Computed values

## orthorhombic ordered NbNiGe0.5Si0.5 (Pmc21)
r2SCAN results
D(E) averaged from about 0.4 eV below to about 0.4 eV above EF: 0.591 states/eV per atom

## rhombohedral Sc8C3Se4O (R-3m), S on the Se site (S_Se) (site 1 of 2), 1 in 8
r2SCAN results
D(E) averaged from about 0.4 eV below to about 0.4 eV above EF: 0.279 states/eV per atom

## monoclinic Cd5HgO6 (cadmium mercury oxide) (C2/m), +1.6% biaxial strain in the (001) plane
WC results
D(E) averaged from about 0.4 eV below to about 0.4 eV above EF: 0.307 states/eV per atom

## tetragonal Mg-Co-Pd compound MgCoPd6 (P4/mmm), Ni on the Pd site (Ni_Pd) (next to 4 Mg and 8 Pd), 1 in 24
HSE06 results
D(E) averaged from about 0.4 eV below to about 0.4 eV above EF: 0.497 states/eV per atom
spin polarisation near the Fermi level: -38.41 %
total magnetization of the cell: 15.75 Bohr magnetons
highest spin moment of any atom: 2.564 Bohr magnetons

## 3R-NbS2 (R3m)
TM results
D(E) averaged from about 0.4 eV below to about 0.4 eV above EF: 0.711 states/eV per atom